Sr₄Sn₄O₁₁ (Pm); r²SCAN with spin–orbit coupling (remark: The undoped crystal's own electrons and holes change the coefficient by 10 μV/K or more up to 10¹⁹ per cm³ at 600 K and up to 10²⁰ at 900 K, and the second set's often at heavier doping and lower temperature too. Those values, of which some even have their sign reversed, hang on the gap, and on giving electrons and holes the same relaxation time. r2SCAN usually makes a gap too narrow. HSE06 gives these bands a gap of 0.64 eV); intrinsic σ/τ at 300 K 0.0044 ×10¹⁸ per Ω m s; intrinsic σ/τ at 600 K 0.23 ×10¹⁸ per Ω m s; intrinsic σ/τ at 900 K 1.0 ×10¹⁸ per Ω m s
NaBiCo₂F₈ (Cmmm); hybrid DFT (HSE06); theoretical direct band gap 4.90 eV; theoretical band gap including spin-orbit coupling 4.37 eV
Hf3GeO8 (P-43m); DFT (r2SCAN); cell volume per atom 10.7 Å³/atom
stannite CuZn₂InS₄, electrons as charge carriers; r²SCAN with spin–orbit coupling; thermopower at 300 K for a doping level of 1e+18 cm⁻³ -267 uV/K; thermopower at 300 K for a doping level of 1e+19 cm⁻³ -104 uV/K; thermopower at 300 K for a doping level of 1e+20 cm⁻³ -29 uV/K
C₄H₇BrINTe₂ (Cc); hybrid DFT (HSE06); unit-cell parameter a 18.59 Å; b 6.516 Å; c-axis lattice parameter 13.33 Å; mass per unit volume 2.983 g/cm^3; ⟨dNN⟩ 1.471 Å; angle β between the conventional lattice vectors a and c 132.9 deg
Cs₃Au₂F (Cmcm); DFT (r2SCAN); hole effective mass along [001] 0.60 m0; effective hole mass parallel to a 1.4 m0
Mg₃HfPd₁₂ (P4/mmm); DFT (r2SCAN); cell volume per atom 15.4 Å³/atom
AgTeO₄ (Pca2₁); DFT (r2SCAN); AFM–PM transition temperature TN 87 K; mean-field ordering temperature 145 K; Curie–Weiss temperature -111 K; magnon bandwidth W 138 meV; lowest magnon propagation speed 11 km s⁻¹
PtTe₂ monolayer in contact with TaS₂; r²SCAN+rVV10 with HSE06 band edges (remark: this method failed a lab check: a barrier's change between two contacts, against spectra); φBn 1.055 eV; φBp -0.404 eV
RbPtIrO₆ (P312); r²SCAN shifted to the HSE06 gap; theoretical absorption edge offset above Eg 0.46 eV; direct-transition absorption onset at α = 10 × 10⁴ cm⁻¹ 1.47 eV; ideal solar cell efficiency for a 0.5 μm thick absorber with direct absorption only 20.9 %
Fr2In2As2O (C2/m); r²SCAN+rVV10 shifted to the HSE06 gap; refractive index n at 589 nm for polarisation normal to (100) 2.71; refractive index nc at 589 nm 2.91; refractive index at 589 nm for light polarized along b 3.37
Pd₅Pt₇ (C2/m); DFT (r2SCAN); resistivity × MFP, worst axis 12.3 ×10⁻¹⁶ Ω m²; degree of transport spin polarisation 6 %
C₂H₆Br₅SeTa (Cmc2₁), P = 4 GPa; rVV10; cell volume per atom 16.6 Å³/atom
In2TiO5 (Pnma); r²SCANh; theoretical direct band gap 3.64 eV; theoretical band gap including spin-orbit coupling 3.61 eV; mass per unit volume 6.30 g/cm^3; formation energy ΔEcp relative to the most competing phases 0 meV/atom [observed: density = 6.25 g/cm³ (measured density)]
Sc₂MoB₆ (P6/mmm); DFT (r2SCAN); elastic stiffness constant C33 384.7 GPa; elastic stiffness constant C44 230.9 GPa; Poisson's ratio from the Hill-averaged bulk and shear moduli 0.133; polycrystalline P-wave velocity 10.44 km s⁻¹; polycrystalline transverse sound velocity 6.797 km s⁻¹; Debye temperature from elastic constants 1052 K
TaO₂ (100) [P4₂/mnm]/GaAs (110) [F4̄3m] stack; r²SCAN+rVV10 with HSE06 band edges (remark: this method failed a lab check: a barrier's change between two metals on one substrate); φBn 1.03 eV; φBp 0.27 eV
V₂GeC (P6₃/mmc); rev-vdW-DF2; B0 187 GPa [observed: bulk modulus = 165 GPa (MAX phase)]
Y₄TeS₅ (C2/m); DFT (r2SCAN); mass per unit volume 3.86 g/cm^3; formation energy ΔEcp relative to the most competing phases 125 meV/atom; cohesive energy 5.52 eV atom⁻¹
Ba₂Y(CO₃)₂F₃ (Pbcn), temp. 600 K; DFT (r2SCAN); κ_lat (a axis) 1.0 W/mK; lattice thermal conductivity along the b axis 1.0 W/mK; κ_lat (c axis) 1.0 W/mK
Ta₂C (101̄0) [P3̄m1]/BiVO₄ (010) [Pbcn] interface; r²SCAN+rVV10; shortest interatomic distance across the interface 1.95 Å; interface dipole barrier -1.12 eV
Bi₂Se₂IBr (Pm), uniaxial strain ∥ [001]: +0.8%; r²SCAN+D3(BJ); lowest zone-center optical phonon frequency (negative if imaginary) 38.36 cm-1
KAlH₄P₄O₁₄ (P1̄); r²SCAN+rVV10; C24 -18.6 GPa; C25 -3.3 GPa; C26 -11.4 GPa; C34 -15.1 GPa; C35 2.5 GPa; C36 -22.3 GPa
Rb₃NpF₆ (C2); hybrid DFT (HSE06); theoretical direct band gap 2.41 eV
Cu₂Mg(PO₄)₂ (C2); DFT (r2SCAN); cell volume per atom 10.9 Å³/atom